First-principles data

Task: estimate the a dielectric-dependent hybrid + SOC result for the junction between BiScO$_{3}$ and Ba$_{0.5}$Sr$_{0.5}$HfO$_{3}$ on Ba$_{0.5}$Sr$_{0.5}$HfO$_{3}$(001).
Answer: barrier height for holes going from the first layer to the second layer 0.989 eV, calculated band gap of the first layer 3.422 eV and calculated band gap of the second layer 6.000 eV

Q: What does r²SCAN give for Heusler AlZrCu$_{2}$ in Fm-3m?
A: The mean phonon frequency ⟨ω⟩ for Cu atoms is 132 1/cm, the mean phonon frequency ⟨ω⟩ for Zr atoms is 173 1/cm and the mean phonon frequency ⟨ω⟩ for Al atoms is 260 1/cm.